Within r2SCAN meta-GGA, Pt5AgP (P4/mmm) is found to have a total magnetic moment of 0.00 μB per formula unit.

Within r2SCAN+rVV10, Co2PdTe6 (P-31m) is found to have a total magnetic moment of 0.00 μB per formula unit.

ScZr5In2 (Pbam) was studied in r2SCAN meta-GGA, where its total magnetic moment equals 0.00 μB per formula unit.

Within vdW-DF2, MnNi10 (C2/m) (remark: another spin order may be lower) is found to have a total magnetic moment of 8.52 μB per formula unit.

Within r2SCAN meta-GGA, Ni20Ga3B6 (Fm-3m) is found to have a total magnetic moment of 0.00 μB per formula unit.

Within PBE+U, LiCoP2O7 (P1) is found to have a total magnetic moment of 0.00 μB per formula unit.

ScZr3N4 (Pm-3m) was studied in DFT (PBEsol), where its total magnetic moment equals 0.00 μB per formula unit.

Within r2SCAN meta-GGA, HfGe (Cmcm) is found to have a total magnetic moment of 0.00 μB per formula unit.

MnPd6Pt5 (Cmmm) was studied in r2SCAN meta-GGA, where its total magnetic moment equals 0.00 μB per formula unit.

Within r2SCAN+rVV10, Ca2AcCu3O6 (P4/mmm) is found to have a total magnetic moment of 0.00 μB per formula unit.

LiMgSb (P63mc) was studied in HSE06 hybrid DFT, where its total magnetic moment equals 0.00 μB per formula unit.

ScVO2Cl2 (Pmm2) was studied in DFT-LDA (remark: other calculations of this phase find no net moment), where its total magnetic moment equals 2.00 μB per formula unit.

CsTaSe3 (P63/mmc) was studied in r2SCAN+rVV10, where its total magnetic moment equals 0.00 μB per formula unit.

Within PBEsol+SOC, Pu2Pd2In (P4/mbm) (remark: not the ground state) is found to have a total magnetic moment of 9.72 μB per formula unit.

Within r2SCAN+rVV10, BaSrCaPt3 (Cmcm) is found to have a total magnetic moment of 0.00 μB per formula unit.

LiAgTe (F-43m) was studied in HSE06 hybrid DFT, where its total magnetic moment equals 0.00 μB per formula unit.

Within r2SCAN meta-GGA, ScTi (Pbcm) is found to have a total magnetic moment of 0.00 μB per formula unit.

RbCoS2O8 (C2/m) was studied in r2SCAN meta-GGA, where its total magnetic moment equals 0.00 μB per formula unit.

AgVF7 (P-1) was studied in r2SCAN+U, where its total magnetic moment equals 0.00 μB per formula unit.

NaLi2GaP2 (I-42d) was studied in HSEsol, where its total magnetic moment equals 0.00 μB per formula unit.

La5Ni2Rh3 (Immm) was studied in r2SCAN+rVV10, where its total magnetic moment equals 0.00 μB per formula unit.

Within r2SCAN meta-GGA, NaVTeO6 (P-31c) is found to have a total magnetic moment of 0.00 μB per formula unit.

InSiSe3 (C2/m) was studied in r2SCAN+rVV10, where its total magnetic moment equals 0.00 μB per formula unit.

Be7P2Se4 (P-4m2) was studied in r2SCAN meta-GGA, where its total magnetic moment equals 0.00 μB per formula unit.

Within DFT (PBEsol), thallium cobalt trichloride (TlCoCl3) (P63/mmc) (remark: other calculations of this phase find no net moment) is found to have a total magnetic moment of 3.00 μB per formula unit.

PrEuTiO4 (P4/nmm) was studied in r2SCAN+U (remark: 4f moments left out; the magnetic order is undecided), where its total magnetic moment equals 6.76 μB per formula unit.

Within r2SCAN meta-GGA, NaCaBN2 (I-4m2) is found to have a total magnetic moment of 0.00 μB per formula unit.

Within r2SCAN+U, Sr2CoHfO6 (Fm-3m) is found to have a total magnetic moment of 0.00 μB per formula unit.

Fe2V3NiO8 (Cm) was studied in PBE+U (remark: another spin order may be lower), where its total magnetic moment equals 0.99 μB per formula unit.

Within r2SCAN meta-GGA, BaMgAsF (P4/nmm) is found to have a total magnetic moment of 0.00 μB per formula unit.

Within DFT-LDA, CuFe2Se4 (Fd-3m) (remark: other calculations of this phase find no net moment) is found to have a total magnetic moment of 1.06 μB per formula unit.

Within r2SCAN meta-GGA, Sc2HfN (P3m1) (remark: the magnetic order is undecided) is found to have a total magnetic moment of 0.46 μB per formula unit.